Q: What does r2SCAN+U+rVV10 give for a (100)-oriented surface of monoclinic Cu5O6 (C2/m, no. 12)?
A: The electron work function is 6.53 eV.

Q: What does r2SCAN+rVV10 with HSE06 band edges give for a cubic YMg(110)/orthorhombic AlInN2(100) [wurtzite (11-20)] Schottky contact (remark: this method failed a lab check: a barrier's change between two metals on one substrate)?
A: The φBn is 0.261 eV and the φBp is 2.25 eV.

Task: estimate the r2SCAN result for Sr4MgFe3O12 (Im-3m).
Answer: site-projected magnetic moment of Fe 2.64 Bohr magnetons

Q: What does r2SCAN give for monoclinic Rb2CN2 (rubidium cyanamide) (C2/m, no. 12)?
A: The Rb phonon band center is 80 cm-1, the C phonon band center is 837 cm-1 and the N phonon band center is 486 cm-1.

Q: What does HSE06 + SOC give for electrons in the conduction band of rhombohedral K2Pt(IO3)6 (R-3, no. 148) (remark: The electrons are so heavy that they may hop rather than move in bands, which the calculation assumes)?
A: The (PF/τ)_max (300 K) is 4.8 ×10¹⁰ W/(m K² s), the (PF/τ)_max (600 K) is 6.6 ×10¹⁰ W/(m K² s) and the (PF/τ)_max (900 K) is 8.1 ×10¹⁰ W/(m K² s).

Q: What does PBEsol give for orthorhombic Na2PdS2 (Immm, no. 71)?
A: The hole effective mass (harmonic mean over directions) is 1.155 m_0, the Voigt–Reuss–Hill shear modulus is 14.09 GPa, the VRH-averaged elastic modulus E is 38.07 GPa, the polycrystalline Poisson's ratio ν (Hill average) is 0.351 and the isotropic aggregate VP is 4.080 km/s.

Q: What does r2SCAN+rVV10 with HSE06 band edges give for orthorhombic Ag2BaSnS4(010) grown on cubic GaAs(111)B?
A: The band offset VBM(Ag2BaSnS4) − VBM(GaAs) is 0.203 eV and the band offset CBM(Ag2BaSnS4) − CBM(GaAs) is 0.217 eV.

Q: What does r2SCAN give for monoclinic CuAu2NbTeSe3 (Cm, no. 8) (temperature: 300)?
A: The lattice thermal conductivity along the most conductive direction at 300 K (BTE, r2SCAN) is 1.47 W/(m·K), the average lattice thermal conductivity κL at 300 K without isotope scattering (Boltzmann transport equation, r2SCAN) is 1.43 W/(m·K), the relative weight of four-phonon processes in the scattering of heat-conducting phonons at 300 K (r2SCAN Boltzmann transport) is 18.5 %, the mean free path above which phonons carry half of the heat at 300 K (Boltzmann transport, r²SCAN) is 107.5 nm, the κph,a (300 K, r2SCAN BTE) is 1.41 W/(m·K) and the lattice thermal conductivity along the b axis at 300 K (BTE, r2SCAN) is 1.42 W/(m·K).

Task: estimate the PBEsol result for MgY2ZrN4 (I-42m).
Answer: atomic volume 16.0 A^3/atom

Task: estimate the r2SCAN+rVV10 result for LaYSe2 (R-3m).
Answer: bulk elastic modulus 81 GPa

Q: What does r2SCAN give for FeAt3O9 (P63)?
A: The iron electric field gradient (Vzz) is 0.006 ×10²¹ V/m², the η of the EFG at Fe is 0.00, the astatine electric field gradient (Vzz) is -62.2 ×10²¹ V/m² and the η of the EFG at At is 0.48.

Task: estimate the r2SCAN result for monoclinic Li5SbO5 (C2/m, no. 12).
Answer: bulk elastic modulus 103 GPa

Task: estimate the r2SCAN with HSE06 band edges result for Ca on Cs's site in cubic perovskite CsCaF3 (Pm-3m) (in the growth that favours it most).
Answer: E_form at the VBM (q = +1) -5.54 eV, E_form at the VBM (q = 0) 2.50 eV, E_form at the VBM (q = -1) 11.09 eV, E_form at the VBM (q = -2) 20.50 eV and E_form at the VBM (q = -3) 30.26 eV

Task: estimate the PBEsol result for triclinic ZnHgC4N4Se3S (P1, no. 1).
Answer: bulk elastic modulus 7 GPa

Task: estimate the r2SCAN result for tetragonal CaPd2Sn2 (P4/nmm, no. 129).
Answer: Im ε_inter at ħω = 3 eV 4.2 and Im ε_inter at ħω = 5 eV 6.9

Task: estimate the r2SCAN result for MgCrIr4Ga2 (P4/mmm).
Answer: nearest-neighbour bond length d(Cr–Ir) 2.60 Å, nearest-neighbour bond length d(Ir–Ga) 2.60 Å and nearest-neighbour bond length d(Mg–Ir) 2.65 Å